First-principles data

At the r²SCAN+rVV10 level, Na2Te5 (P-1) shows a volume of the conventional unit cell (7 atoms) of 226.3 Å³ and a volume per atom of 32.33 Å³. At the DFT (PBE) level, strontium disilicide (SrSi2) (P6/mmm, hexagonal) shows a volume of the conventional unit cell (3 atoms) of 69.60 Å³. According to optB88-vdW, GaScB2N4 (I-4m2, tetragonal) has a volume of the conventional unit cell of 164.5 Å³ and a number of formula units Z of 2. At the r2SCAN meta-GGA level, potassium iodate (KIO3) (Pmn21, orthorhombic) shows a volume of the conventional unit cell (Z = 2) of 175.7 Å³.